{"formula": "In3Zr2", "sg": "Fdd2", "xc": "DFT-r2SCAN", "E_hull [meV atom⁻¹]": 34, "cohesive energy of the solid [eV/atom]": 4.10, "density of states at the Fermi level [per eV per atom]": 0.43, "bare electronic specific heat coefficient γ [mJ/(mol K²)]": 5.00, "volumetric mass density [g/cm3]": 7.86}
{"formula": "FeCaC", "sg": "P4/nmm", "xc": "PBEsol+DMFT", "Sommerfeld constant [mJ/(mol K²)]": 4.257}
{"formula": "CaMg14Hf", "sg": "P4/mmm", "xc": "DFT-r2SCAN", "E_hull [meV atom⁻¹]": 72, "cohesive energy of the solid [eV/atom]": 1.98, "density of states at the Fermi level [per eV per atom]": 0.48, "bare electronic specific heat coefficient γ [mJ/(mol K²)]": 18.1, "volumetric mass density [g/cm3]": 2.50, "spin-orbit-corrected formation energy per atom [eV/atom]": 0.046}
{"formula": "Y(CH3ON)2(HCO2)3", "sg": "C2", "xc": "DFT-r2SCAN", "isochoric molar heat capacity at 50 K [J/(mol K)]": 72, "isochoric molar heat capacity at 100 K [J/(mol K)]": 168, "isochoric molar heat capacity at 200 K [J/(mol K)]": 250, "isochoric molar heat capacity at 298 K [J/(mol K)]": 300, "isochoric molar heat capacity at 600 K [J/(mol K)]": 418, "isochoric molar heat capacity at 1000 K [J/(mol K)]": 503}
{"formula": "NiCoSi", "sg": "Pnma", "xc": "DFT-r2SCAN", "E_hull [meV atom⁻¹]": 71, "cohesive energy of the solid [eV/atom]": 5.04, "density of states at the Fermi level [per eV per atom]": 0.59, "bare electronic specific heat coefficient γ [mJ/(mol K²)]": 4.17, "volumetric mass density [g/cm3]": 7.60}
{"formula": "CuCo5Nb6", "sg": "Immm", "xc": "PBEsol+DMFT", "Sommerfeld constant [mJ/(mol K²)]": 104.21}
{"formula": "RhNi3La2", "sg": "R-3m", "xc": "r²SCAN, harmonic, at constant volume", "molar heat capacity at constant volume at 298 K (harmonic, r²SCAN) [J/(mol K)]": 144.6}
{"formula": "PaLiO3", "sg": "Cmcm", "case": "element: O", "xc": "harmonic phonons in HSE06 (as a correction to r²SCAN's)", "ω_upper/ω_lower of the lowest phonon gap (HSE06, 1 if none)": 1.01, "ZPE (HSE06) [meV atom⁻¹]": 65.9, "lattice vibrational entropy at 298 K from HSE06 harmonic phonons [J/(mol K)]": 93.5, "heat capacity at 298 K in the harmonic approximation (HSE06) [J/(mol K)]": 96.0, "O-projected mean phonon frequency ⟨ω⟩ from HSE06 [cm^-1]": 405, "O mean force constant ⟨F⟩ from HSE06 [N/m]": 175}
{"formula": "Zr2IrIn", "sg": "P4/mmm", "xc": "DFT-r2SCAN", "E_hull [meV atom⁻¹]": 85, "cohesive energy of the solid [eV/atom]": 5.87, "density of states at the Fermi level [per eV per atom]": 0.56, "bare electronic specific heat coefficient γ [mJ/(mol K²)]": 5.24, "volumetric mass density [g/cm3]": 10.23, "spin-orbit-corrected formation energy per atom [eV/atom]": -0.645}
{"formula": "Ga3ZnZr3", "sg": "C2/m", "xc": "DFT-r2SCAN", "E_hull [meV atom⁻¹]": 12, "cohesive energy of the solid [eV/atom]": 4.51, "density of states at the Fermi level [per eV per atom]": 0.44, "bare electronic specific heat coefficient γ [mJ/(mol K²)]": 7.35, "volumetric mass density [g/cm3]": 7.10}
{"formula": "Ta2TiGe6", "sg": "C222", "case": "(0 0 1)-oriented surface, film thickness 6.7 Å", "xc": "PBEsol+DMFT", "Sommerfeld constant [mJ/(mol K²)]": 13.176}
{"formula": "CuSrBaO2F2", "sg": "Cmcm", "xc": "PBEsol+DMFT", "Sommerfeld constant [mJ/(mol K²)]": 2.177}
{"formula": "Sr2Mg3Al", "sg": "R-3m", "xc": "DFT-r2SCAN", "E_hull [meV atom⁻¹]": 30, "cohesive energy of the solid [eV/atom]": 2.18, "density of states at the Fermi level [per eV per atom]": 0.67, "bare electronic specific heat coefficient γ [mJ/(mol K²)]": 9.54, "volumetric mass density [g/cm3]": 2.62}
{"formula": "BaNb2N4", "sg": "Cc", "xc": "DFT-r2SCAN", "isochoric molar heat capacity at 50 K [J/(mol K)]": 32.9, "isochoric molar heat capacity at 100 K [J/(mol K)]": 65.1, "isochoric molar heat capacity at 200 K [J/(mol K)]": 106.4, "isochoric molar heat capacity at 298 K [J/(mol K)]": 130.9, "isochoric molar heat capacity at 600 K [J/(mol K)]": 160.3, "isochoric molar heat capacity at 1000 K [J/(mol K)]": 168.7}
{"formula": "CdCaO2", "sg": "R-3m", "xc": "DFT-PBEsol", "third-law entropy at 298.15 K [J/(mol K)]": 96.32, "average ε∞": 4.758, "isotropically averaged refractive index n(λ → ∞)": 2.181, "optical anisotropy Δn (ne − no)": -0.045}
{"formula": "ordered BaTe0.25S0.75", "sg": "Cmmm", "xc": "r²SCAN+rVV10", "phonon entropy at 50 K [J/(mol K)]": 13.4, "phonon entropy at 100 K [J/(mol K)]": 35.2, "phonon entropy at 200 K [J/(mol K)]": 65.4, "phonon entropy at 298 K [J/(mol K)]": 84.4, "phonon entropy at 600 K [J/(mol K)]": 118.8, "phonon entropy at 1000 K [J/(mol K)]": 144.0}
{"formula": "TiAu4", "sg": "C2/m", "xc": "PBEsol+DMFT", "Sommerfeld constant [mJ/(mol K²)]": 6.205}
{"formula": "Ni3Se2", "sg": "Cmcm", "case": "lattice parameters set to Ni3S2 values", "xc": "PBEsol+DMFT", "Sommerfeld constant [mJ/(mol K²)]": 9.220}
{"formula": "Al3RhHf2", "sg": "P63/mmc", "xc": "DFT-r2SCAN", "E_hull [meV atom⁻¹]": 0.0, "cohesive energy of the solid [eV/atom]": 5.57, "density of states at the Fermi level [per eV per atom]": 0.64, "bare electronic specific heat coefficient γ [mJ/(mol K²)]": 9.06, "volumetric mass density [g/cm3]": 8.98, "spin-orbit-corrected formation energy per atom [eV/atom]": -0.744}
{"formula": "RhSc2Mg", "sg": "P4mm", "case": "under 6 GPa", "xc": "PBEsol+DMFT", "Sommerfeld constant [mJ/(mol K²)]": 14.852}
{"formula": "A15 SnNb3", "expt.": "Sommerfeld coefficient = 54 mJ/(mol K²) (0 K, sintered powder, in 52 kG field)", "xc": "PBEsol+DMFT", "Sommerfeld constant [mJ/(mol K²)]": 22.320}
{"formula": "Ta4Co2Se13", "sg": "C2/m", "xc": "r²SCAN+rVV10", "E_hull [meV atom⁻¹]": 50, "cohesive energy of the solid [eV/atom]": 4.81, "density of states at the Fermi level [per eV per atom]": 0.08, "bare electronic specific heat coefficient γ [mJ/(mol K²)]": 3.8, "volumetric mass density [g/cm3]": 7.46, "spin-orbit-corrected formation energy per atom [eV/atom]": -0.679}
{"formula": "NaBC", "sg": "P63/mmc", "xc": "r²SCAN, harmonic", "r2SCAN ratio of the top to the bottom of the first phonon gap (1 if gapless)": 1, "r2SCAN zero-point vibrational energy [meV atom⁻¹]": 104.3, "DFT (r2SCAN) vibrational entropy at T = 298 K [J/(mol K)]": 35.4}
{"formula": "TaPrO4", "sg": "P21/c", "xc": "DFT-r2SCAN", "phonon entropy at 50 K [J/(mol K)]": 10.8, "phonon entropy at 100 K [J/(mol K)]": 35.4, "phonon entropy at 200 K [J/(mol K)]": 85.2, "phonon entropy at 298 K [J/(mol K)]": 127.8, "phonon entropy at 600 K [J/(mol K)]": 218.4, "phonon entropy at 1000 K [J/(mol K)]": 291.6}
{"formula": "HfZr2Rh2PdAl3", "sg": "Amm2", "xc": "DFT-r2SCAN", "E_hull [meV atom⁻¹]": 4, "cohesive energy of the solid [eV/atom]": 5.72, "density of states at the Fermi level [per eV per atom]": 0.47, "bare electronic specific heat coefficient γ [mJ/(mol K²)]": 9.90, "volumetric mass density [g/cm3]": 8.09, "spin-orbit-corrected formation energy per atom [eV/atom]": -0.886}
{"formula": "VIrB3", "sg": "Cmcm", "xc": "DFT-r2SCAN", "E_hull [meV atom⁻¹]": 102, "cohesive energy of the solid [eV/atom]": 6.54, "density of states at the Fermi level [per eV per atom]": 0.31, "bare electronic specific heat coefficient γ [mJ/(mol K²)]": 3.70, "volumetric mass density [g/cm3]": 10.38, "spin-orbit-corrected formation energy per atom [eV/atom]": -0.457}
{"formula": "FeTi2Ge2", "sg": "P4/mbm", "xc": "DFT-r2SCAN", "E_hull [meV atom⁻¹]": 72, "cohesive energy of the solid [eV/atom]": 4.86, "density of states at the Fermi level [per eV per atom]": 0.40, "bare electronic specific heat coefficient γ [mJ/(mol K²)]": 4.75, "volumetric mass density [g/cm3]": 6.56}
{"formula": "Al5CoSc", "sg": "P4/mmm", "xc": "DFT-r2SCAN", "E_hull [meV atom⁻¹]": 0.0, "cohesive energy of the solid [eV/atom]": 4.29, "density of states at the Fermi level [per eV per atom]": 0.30, "bare electronic specific heat coefficient γ [mJ/(mol K²)]": 4.97, "volumetric mass density [g/cm3]": 3.55}
{"formula": "Sn4Ca2Sr", "sg": "C2/c", "xc": "DFT-r2SCAN", "E_hull [meV atom⁻¹]": 73, "cohesive energy of the solid [eV/atom]": 3.33, "density of states at the Fermi level [per eV per atom]": 0.20, "bare electronic specific heat coefficient γ [mJ/(mol K²)]": 3.22, "volumetric mass density [g/cm3]": 4.99, "spin-orbit-corrected formation energy per atom [eV/atom]": -0.615}
{"formula": "Hf3MgN4", "sg": "R-3m", "xc": "first-order quasi-harmonic phonons in HSE06 (with r²SCAN's k-mesh correction)", "mean linear thermal expansivity αV/3 at 300 K from HSE06 [×10⁻⁶ K⁻¹]": 8.1, "average linear CTE (300–1000 K, HSE06) [×10⁻⁶ K⁻¹]": 9.3, "average Grüneisen parameter at 300 K (HSE06)": 1.93, "thermal pressure coefficient γV at 300 K calculated with HSE06 [MPa/K]": 5.51, "KR (300 K, HSE06) [GPa]": 224.4, "Cp(300 K) from HSE06 [J/(mol K)]": 159.2}
{"formula": "GaTi4AsN2", "sg": "P-6m2", "xc": "DFT-r2SCAN", "E_hull [meV atom⁻¹]": 69, "cohesive energy of the solid [eV/atom]": 5.61, "density of states at the Fermi level [per eV per atom]": 0.44, "bare electronic specific heat coefficient γ [mJ/(mol K²)]": 8.32, "volumetric mass density [g/cm3]": 5.85}
{"formula": "Mn3Co2", "sg": "C2/c", "xc": "PBEsol+DMFT", "Sommerfeld constant [mJ/(mol K²)]": 25.970}